Calculated properties

| crystal | space group | case | theory | remark | result |
|---|---|---|---|---|---|
| gamma-Ca2SiO4 | Pnma | Ca vacancy, site 4a at 0 0 0, in the growth that favours it most | r2SCAN with HSE06 band edges | further charges may be stable | E_form at the VBM (q = -1) 4.91 eV; E_form at the VBM (q = -2) 7.31 eV |
| IrIn2 intermetallic | Fm-3m, no. 225 | - | derived from r2SCAN and from the RPA on formation and cohesion (on r2SCAN's orbitals) | - | RPA–DFT formation energy discrepancy 0.06 eV per atom |
| AgBiO3 (silver bismuth oxide) | Cmmm, no. 65 | - | DFT-HSE06 | - | largest sphere-integrated Ag moment magnitude 0.29 μB; largest sphere-integrated O moment magnitude 0.20 μB |
| Ag5ScF8 (silver scandium fluoride) | I-4, no. 82 | - | DFT-HSE06 | - | calculated Eg (direct) 2.63 eV; calculated fundamental gap including spin–orbit effects 2.41 eV |
| (C4H4N2)(C2I2) | P-1, no. 2 | - | DFT-HSE06 | - | calculated Eg (direct) 3.51 eV |
| RbIn2TaBr8 (rubidium indium tantalum bromide) | P2/m, no. 10 | - | r2SCAN+rVV10 | - | ΔE_hull 92 meV/atom; energy of cohesion 3.27 eV per atom; calculated density 4.61 g/cm³; formation energy E_f calculated with spin–orbit coupling (SOC) -1.071 eV per atom |
| GaN (gallium nitride) | - | B_Ga–Ge_Ga pair | DFT-HSE06 | - | total magnetic moment in charge state +1 0 μB |
| CsCl-type YTl | - | - | DFT-r2SCAN | - | N_4d(EF) of Y in states/(eV·Y atom) 0.99; N_6s(EF) of Tl in states/(eV·Tl atom) 0.061; N_6p(EF) of Tl in states/(eV·Tl atom) 0.27 |
| Gd3YO6 (gadolinium yttrium oxide) | R-3, no. 148 | - | DFT-r2SCAN | - | vibrational Helmholtz free energy at 50 K 55 meV/atom; vibrational Helmholtz free energy at 100 K 53 meV/atom; vibrational Helmholtz free energy at 200 K 42 meV/atom; vibrational Helmholtz free energy at 298 K 22 meV/atom; vibrational Helmholtz free energy at 600 K -75 meV/atom; vibrational Helmholtz free energy at 1000 K -262 meV/atom |
| BiSb (bismuth antimonide) | R3m, no. 160 | - | r2SCAN+rVV10 | - | E_form 0.0 eV per atom |
| Zr4CuC2N(01-18) surface | R-3m, no. 166 | - | DFT-r2SCAN | - | surface energy γ 1.5 J m⁻² |
| Li2CuIn2 intermetallic | R-3m, no. 166 | - | DFT-r2SCAN | - | average vacancy-set energy 0.16 eV |
| CdAlCl4 (cadmium aluminum chloride) | P-1, no. 2 | - | r2SCAN+rVV10 | - | G 6.1 GPa; Young's modulus E 15.4 GPa; transverse contraction ratio 0.27; calculated density 2.92 g/cm³; incompressibility K 11.2 GPa; universal anisotropic index 0.81 |
| chalcopyrite BeSiAs2 | - | As_Si center | r2SCAN with HSE06 band edges | - | charge-state transition level (+1/0) referenced to the VBM 1.06 eV; charge-state transition level (+1/0) under the CBM 0.60 eV; charge-state transition level (0/-1) referenced to the VBM 1.51 eV; charge-state transition level (0/-1) under the CBM 0.14 eV |
| SrAg4Bi intermetallic | F-43m, no. 216 | - | DFT-r2SCAN | - | elastic stiffness constant C11 91.4 GPa; elastic stiffness constant C12 53.9 GPa; elastic stiffness constant C44 26.0 GPa |
| C12H10CoKN10 | C2/c, no. 15 | - | r2SCAN+rVV10 | - | ΔE_hull 200 meV/atom; energy of cohesion 5.00 eV per atom; calculated density 1.64 g/cm³ |